Computed values

* BaZnO2 (Pnma): r2SCANh unit cell volume 252.3 Å³, number of atoms in the cell 16
* Sb4N3F3 (C2/m): DFT-PBE volume of the conventional unit cell 335.5 Å³, number of atoms in the cell 20
* Pr3Sn (Pm-3m): DFT-PBEsol unit cell volume 103.3 Å³, number of formula units Z 1
* BCT-zinc oxide: rigid-ion Morse (force field) cell volume V 97.16 Å³, number of atoms in the cell 8
* CdSb2Te4 (R-3m): r2SCAN+rVV10 unit cell volume (hexagonal axes, Z = 3) 660.0 Å³
* Hf4IrAu (P4/mmm): DFT (LDA) volume of the unit cell (6 atoms) 111.5 Å³, volume per atom 18.59 Å³
* Ta3WTe2 (P4mm): r2SCAN+rVV10 volume of the unit cell 126.6 Å³, number of formula units Z 1
* SrRh2 (Fd-3m): RPBE cell volume V (Z = 8) 481.0 Å³
* Cu2CdSnTe4 (I-42m): DFT (LDA) cell volume V (16 atoms) 452.6 Å³
* Ca2Pb (dicalcium plumbide) (Pnma): DFT-r2SCAN unit cell volume (Z = 4) 391.3 Å³
* PbSnSSe (R3m): MACE-MPA-0 (machine-learned potential) cell volume V (hexagonal axes) 331.3 Å³, number of atoms in the cell 12, volume per atom 27.61 Å³
* CsNiI3 (Pm-3m): r2SCAN+rVV10 unit-cell volume (Z = 1) 172.5 Å³, volume per atom 34.49 Å³
* hexagonal diiron phosphide: r2SCAN+rVV10 unit cell volume 97.83 Å³, number of formula units Z 3
* NaCuF2 (R-3m): r2SCAN+U cell volume V (hexagonal axes, Z = 3) 167.0 Å³
* Fe2Pt3PdNi2 (Pmm2): DFT-PBE volume of the unit cell 109.6 Å³, number of formula units Z 1
* Sc3IrCuNiAl3 (P-62m): DFT-r2SCAN volume of the conventional unit cell (Z = 2) 301.7 Å³, volume per atom 16.76 Å³
* Pd5AgSn3 (P6_3/mcm): r2SCAN+rVV10 cell volume V (18 atoms) 303.4 Å³, volume per atom 16.86 Å³
* SrCa2Se3 (P-3m1): DFT-PBEsol (remark: doubtful: it relaxed to a cell whose proportions differ from the given one's by over 8%) conventional cell volume (Z = 1) 160.3 Å³
* La2Pt6Si (P4mm): DFT (LDA) unit cell volume 161.4 Å³, number of atoms in the cell 9
* FeCuN (P4/nmm): DFT-HSE06 unit cell volume 65.13 Å³, number of atoms in the cell 6, volume per atom 10.85 Å³
* PdF3 (palladium trifluoride) (R-3c): DFT-PBEsol volume of the unit cell (hexagonal axes) 320.6 Å³, number of formula units Z 6, volume per atom 13.36 Å³
* Pb2SnTiO6 (R3m): SevenNet-l3i5 (machine-learned potential) conventional cell volume (hexagonal axes) 405.8 Å³, number of atoms in the cell 30, volume per atom 13.53 Å³
* Na3LiSb2Nb2O12 (R3): MACE-MPA-0 (machine-learned potential) cell volume V (hexagonal axes) 713.5 Å³, number of atoms in the cell 60
* CuAl2O4 (copper aluminate) (Fd-3m): MACE-MPA-0 (machine-learned potential) unit cell volume 545.4 Å³, number of atoms in the cell 56